First-principles data

DFT-r2SCAN predicts that Mg4NiCu (P4/mcc) has a principal component of the electric field gradient at the magnesium site of -1.65 ×10²¹ V/m², a (Vxx − Vyy)/Vzz at the Mg site of 0.75, a size of the Mg NMR quadrupolar coupling CQ of 7.93 MHz, a highest NQR transition frequency for Mg of 2.19 MHz, a principal component of the electric field gradient at the nickel site of -4.77 ×10²¹ V/m² and a (Vxx − Vyy)/Vzz at the Ni site of 0.00. DFT-r2SCAN predicts that Zr2VGa2 (P4/mbm) has a principal component of the electric field gradient at the zirconium site of -4.52 ×10²¹ V/m², a (Vxx − Vyy)/Vzz at the Zr site of 0.71, a size of the Zr NMR quadrupolar coupling CQ of 19.2 MHz, a highest NQR transition frequency for Zr of 5.33 MHz, a principal component of the electric field gradient at the vanadium site of 2.48 ×10²¹ V/m² and a (Vxx − Vyy)/Vzz at the V site of 0.00.